Calculated properties

* trigonal BiCuNpO$_{6}$ [P$\bar{3}$1c]: r²SCAN distance to the convex hull 69 meV atom⁻¹, E$_{coh}$ 4.89 eV atom⁻¹, density ρ 8.27 g/cm3, SOC-corrected formation energy -1.801 eV atom⁻¹
* monoclinic C$_{5}$H$_{9}$Br$_{4}$FeN$_{2}$ [P2$_{1}$]: r2SCAN+rVV10 distance to the convex hull 167 meV atom⁻¹, E$_{coh}$ 4.10 eV atom⁻¹, density ρ 2.58 g/cm3
* orthorhombic SrCa$_{2}$RhO$_{5}$ [Immm]: r²SCAN distance to the convex hull 39 meV atom⁻¹, E$_{coh}$ 5.29 eV atom⁻¹, density ρ 4.87 g/cm3
* 6-manganese tetraphosphide [P$\bar{1}$]: r²SCAN distance to the convex hull 0.0 meV atom⁻¹, E$_{coh}$ 3.70 eV atom⁻¹, density ρ 4.10 g/cm3 [experiment: density 4.07 g/cm³ (triclinic 6-layer (6L), 298 K, X-ray density)]
* cubic K$_{2}$NaCoH$_{6}$ [Fm$\bar{3}$m]: r²SCAN distance to the convex hull 3 meV atom⁻¹, E$_{coh}$ 2.45 eV atom⁻¹, density ρ 2.30 g/cm3
* hexagonal Cs$_{2}$K$_{3}$NiAs$_{2}$ [P6$_{3}$/mmc]: r2SCAN+rVV10 distance to the convex hull 49 meV atom⁻¹, E$_{coh}$ 2.32 eV atom⁻¹, density ρ 3.43 g/cm3
* monoclinic BaCu$_{8}$Mg$_{2}$V$_{6}$O$_{26}$ [Pm]: r2SCAN+U distance to the convex hull 14 meV atom⁻¹, density ρ 4.44 g/cm3
* Na3TmBr6 [C2]: r2SCAN+rVV10 (remark: 4f levels left out) distance to the convex hull 4 meV atom⁻¹, density ρ 4.03 g/cm3
* triclinic C$_{20}$H$_{16}$O$_{2}$ [P$\bar{1}$]: r2SCAN+rVV10 distance to the convex hull 198 meV atom⁻¹, E$_{coh}$ 5.26 eV atom⁻¹, density ρ 1.42 g/cm3
* orthorhombic CsK$_{2}$NpO$_{5}$ [Immm]: r²SCAN distance to the convex hull 0.0 meV atom⁻¹, E$_{coh}$ 4.75 eV atom⁻¹, density ρ 5.07 g/cm3, SOC-corrected formation energy -2.466 eV atom⁻¹
* rhombohedral NaLaSeS [R3m]: r2SCAN+rVV10 distance to the convex hull 4 meV atom⁻¹, E$_{coh}$ 4.85 eV atom⁻¹, density ρ 4.27 g/cm3
* triclinic MgV$_{4}$O$_{10}$·4H$_{2}$O [P$\bar{1}$]: r2SCAN+U distance to the convex hull 0.0 meV atom⁻¹, density ρ 2.61 g/cm3
* Rb2GeBr4 [I4/mmm]: r2SCAN+rVV10 distance to the convex hull 28 meV atom⁻¹, E$_{coh}$ 3.06 eV atom⁻¹, density ρ 3.75 g/cm3
* triclinic C$_{14}$H$_{16}$N$_{8}$O$_{4}$Pt [P$\bar{1}$]: r2SCAN+rVV10 distance to the convex hull 305 meV atom⁻¹, E$_{coh}$ 4.80 eV atom⁻¹, density ρ 2.16 g/cm3, SOC-corrected formation energy -0.123 eV atom⁻¹
* orthorhombic Y$_{5}$RuBi$_{2}$ [Pnma]: r2SCAN+rVV10 distance to the convex hull 0.0 meV atom⁻¹, E$_{coh}$ 4.93 eV atom⁻¹, density ρ 7.23 g/cm3, SOC-corrected formation energy -0.727 eV atom⁻¹
* Sr3Cr2HfO9 [C2]: r2SCAN+U distance to the convex hull 33 meV atom⁻¹, density ρ 6.35 g/cm3, SOC-corrected formation energy -2.991 eV atom⁻¹